DFT results

Crystal & Space group & Functional & Position of the reflectivity dip [nm] & Reflectance R(λ$_{dip}$) [%] \\
\hline
orthorhombic SrAgZn & #44 & DFT-r2SCAN & 650 & 64 \\